Computed values

According to DFT (r2SCAN), monoclinic SbOCl (P2₁/c) has an elastic constant (C46) of 1.5 GPa.
According to DFT (r2SCAN), monoclinic manganese sulfide (Mn₅S₈) (C2/m) has an elastic constant (C46) of 0.1 GPa.
At the DFT (r2SCAN) level, orthorhombic Sr-Ir-In-Ga compound SrIrIn₃Ga (Pmma) shows an elastic constant (C11) of 117 GPa, an elastic constant (C12) of 61.6 GPa, an elastic constant (C13) of 39.2 GPa, an elastic constant (C22) of 110 GPa, an elastic constant (C23) of 48.5 GPa and an elastic constant (C33) of 99.3 GPa.
According to r2SCAN+U, hexagonal zinc nickel oxide (Zn₂Ni₃O₈) (P6₃mc) has an elastic constant (C11) of 341 GPa, an elastic constant (C12) of 150 GPa, an elastic constant (C13) of 118 GPa, an elastic constant (C33) of 211 GPa and an elastic constant (C44) of 47.9 GPa.
According to DFT (r2SCAN), MgZn2WN4 (I-42m) has an elastic constant (C11) of 220 GPa, an elastic constant (C12) of 119 GPa, an elastic constant (C13) of 123 GPa, an elastic constant (C33) of 196 GPa, an elastic constant (C44) of 88.5 GPa and an elastic constant (C66) of 92.2 GPa.
At the DFT (r2SCAN) level, rhombohedral magnesium silver germanide (Mg₄Ag₃Ge) (R-3m) shows an elastic constant (C11) of 113 GPa, an elastic constant (C12) of 53.1 GPa, an elastic constant (C13) of 38.3 GPa, an elastic constant (C33) of 117 GPa, an elastic constant (C44) of 22.7 GPa and an elastic constant (C14) of -16.6 GPa.
According to DFT (r2SCAN), orthorhombic SrCaZnAsP (Cmc2₁) has an elastic constant (C11) of 125 GPa, an elastic constant (C12) of 39.6 GPa, an elastic constant (C13) of 26.3 GPa, an elastic constant (C22) of 95.8 GPa, an elastic constant (C23) of 34.2 GPa and an elastic constant (C33) of 67.5 GPa.
According to r2SCAN+U, orthorhombic strontium chromium fluoride (SrCrF₅) (P2₁2₁2₁) has an elastic constant (C11) of 43.6 GPa, an elastic constant (C12) of 24.3 GPa, an elastic constant (C13) of 31.3 GPa, an elastic constant (C22) of 50.5 GPa, an elastic constant (C23) of 38.2 GPa and an elastic constant (C33) of 93.1 GPa.
At the r2SCAN+rVV10 level, triclinic C₃₀H₂₂Br₈Cd₂N₄O₁₂ (P-1) shows an elastic constant (C45) of -1.1 GPa, an elastic constant (C46) of -1.9 GPa and an elastic constant (C56) of 1.3 GPa.
At the DFT (r2SCAN) level, tetragonal Ni-Pd-Cu compound NiPd₄Cu₄ (I4/mmm) shows an elastic constant (C11) of 283 GPa, an elastic constant (C12) of 90.3 GPa, an elastic constant (C13) of 146 GPa, an elastic constant (C33) of 227 GPa, an elastic constant (C44) of 85.5 GPa and an elastic constant (C66) of 27.2 GPa.
According to DFT (r2SCAN), cubic Y-Mg-Rh compound Y₆Mg₂₃Rh (Fm-3m) has an elastic constant (C11) of 55.8 GPa, an elastic constant (C12) of 36.9 GPa and an elastic constant (C44) of 33.8 GPa.
At the DFT (r2SCAN) level, triclinic Ca₅(AsO₄)₃F apatite shows an elastic constant (C24) of -5.2 GPa, an elastic constant (C25) of 9.2 GPa, an elastic constant (C26) of 8.5 GPa, an elastic constant (C34) of 1.9 GPa, an elastic constant (C35) of 3.5 GPa and an elastic constant (C36) of 0.7 GPa.